Simulation summary

At the r2SCAN level, TlCrGeS3 in No. 11 shows a hole effective density of states (Nv) at 300 K of 1.6e+19 per cm³, an E(VB) − E(VB−1) in the spin channel of the valence-band maximum of 0.84 eV and an energy spacing ΔE between the α- and β-spin valence-band tops of 0.17 eV. At the r²SCAN+U level, La5V2O12 in No. 5 shows a hole effective density of states (Nv) at 300 K of 2.8e+20 per cm³, an E(VB) − E(VB−1) in the spin channel of the valence-band maximum of 1.19 eV and an energy spacing ΔE between the α- and β-spin valence-band tops of 1.26 eV. According to r2SCAN, LiCa2HgF8 in No. 2 has a hole effective density of states (Nv) at 300 K of 6.5e+20 per cm³, an E(VB) − E(VB−1) in the spin channel of the valence-band maximum of 0.01 eV and an energy spacing ΔE between the α- and β-spin valence-band tops of 0.02 eV. According to r2SCAN, AuRhF6 in R-3 has a hole effective density of states (Nv) at 300 K of 6.9e+20 per cm³, an E(VB) − E(VB−1) in the spin channel of the valence-band maximum of 0.00 eV and an energy spacing ΔE between the α- and β-spin valence-band tops of 0.08 eV. At the r2SCAN level, Na2SrPuS4 in P2/m shows a hole effective density of states (Nv) at 300 K of 1.5e+20 per cm³, an E(VB) − E(VB−1) in the spin channel of the valence-band maximum of 0.00 eV and an energy spacing ΔE between the α- and β-spin valence-band tops of 0.35 eV. According to r2SCAN, GdPuO4 in No. 141 has a hole effective density of states (Nv) at 300 K of 1.8e+19 per cm³, an E(VB) − E(VB−1) in the spin channel of the valence-band maximum of 0.17 eV and an energy spacing ΔE between the α- and β-spin valence-band tops of 0.74 eV. At the r2SCAN level, SrCu2CdF8 in No. 82 shows a hole effective density of states (Nv) at 300 K of 2.3e+21 per cm³, an E(VB) − E(VB−1) in the spin channel of the valence-band maximum of 0.00 eV and an energy spacing ΔE between the α- and β-spin valence-band tops of 0.28 eV. At the r²SCAN+U+rVV10 level, Fr3MnBr5 in I4/mcm shows a hole effective density of states (Nv) at 300 K of 2.3e+20 per cm³, an E(VB) − E(VB−1) in the spin channel of the valence-band maximum of 0.00 eV and an energy spacing ΔE between the α- and β-spin valence-band tops of 0.06 eV. According to r2SCAN, chromium(III) sulfide in No. 167 has a hole effective density of states (Nv) at 300 K of 1e+19 per cm³, an E(VB) − E(VB−1) in the spin channel of the valence-band maximum of 0.25 eV and an energy spacing ΔE between the α- and β-spin valence-band tops of 0.34 eV. According to r2SCAN, cobalt hydrogencyanamide in No. 58 has a hole effective density of states (Nv) at 300 K of 1.3e+20 per cm³, an E(VB) − E(VB−1) in the spin channel of the valence-band maximum of 0.04 eV and an energy spacing ΔE between the α- and β-spin valence-band tops of 0.27 eV. At the r²SCAN+U+rVV10 level, CsYMnCl6 in No. 149 shows a hole effective density of states (Nv) at 300 K of 7.5e+20 per cm³, an E(VB) − E(VB−1) in the spin channel of the valence-band maximum of 0.00 eV and an energy spacing ΔE between the α- and β-spin valence-band tops of 1.06 eV. At the r²SCAN+rVV10 level, Eu2I3Br in P3m1 shows a hole effective density of states (Nv) at 300 K of 7e+20 per cm³, an E(VB) − E(VB−1) in the spin channel of the valence-band maximum of 0.00 eV and an energy spacing ΔE between the α- and β-spin valence-band tops of 2.75 eV.